Computed values

We ran Tersoff (force field) on diamond cubic Si (Fd-3m) and found that its unit cell volume (8 atoms) is 160.3 Å³. When YSc5P6 (C2/m) is calculated with r2SCAN, the unit cell volume (Z = 2) is 469.3 Å³. We ran r2SCAN on LiCa3GaAs2S2 (P2/m) and found that its unit-cell volume is 395.6 Å³, its number of atoms in the cell is 18 and its volume per atom is 21.98 Å³. When KFeO3 (R3) is calculated with r2SCAN, the unit-cell volume (hexagonal axes, 30 atoms) is 390.6 Å³. We ran PBEsol on Hf3CuC (Cmcm) and found that its cell volume V (Z = 4) is 320.6 Å³. When Ga2AlBP4 (R3m) is calculated with r²SCAN+SOC, the volume of the conventional unit cell (hexagonal axes) is 436.6 Å³ and the number of atoms in the cell is 24. We ran PET-OMat-S (machine-learned potential) on Y2MoN2O2 (P-6m2) and found that its unit cell volume is 97.87 Å³ and its number of formula units Z is 1. When CeTh2S3 (P-3m1) is calculated with r2SCAN, the unit cell volume (6 atoms) is 142.0 Å³. We ran HSEsol on Ba16Zr3Ti12RuO48 (P1) and found that its cell volume V is 1028 Å³ and its number of formula units Z is 1. When NaC (I41/acd) is calculated with LDA, the unit-cell volume (Z = 16) is 530.1 Å³ and the volume per atom is 16.57 Å³. When InAl7N8 (Cm) is calculated with HSE06, the unit cell volume is 350.4 Å³ and the number of formula units Z is 2. We ran SevenNet-0+D3(BJ) (machine-learned potential) on HfCl4 (P2/c) and found that its cell volume is 265.6 Å³, its number of formula units Z is 2 and its volume per atom is 26.56 Å³. When LaOs2 (P63/mmc) is calculated with PBE0, the unit cell volume (Z = 4) is 227.9 Å³ and the volume per atom is 18.99 Å³. We ran r2SCAN on Fe6Co2Al (P-3m1) and found that its conventional cell volume is 104.1 Å³ and its number of atoms in the cell is 9. We ran PBE on Ba3Cd2As4 (C2/m) and found that its volume of the unit cell is 550.3 Å³ and its number of atoms in the cell is 18. We ran r²SCAN+SOC on LiYF4 (I41/a) and found that its cell volume V (Z = 4) is 285.3 Å³ and its volume per atom is 11.89 Å³.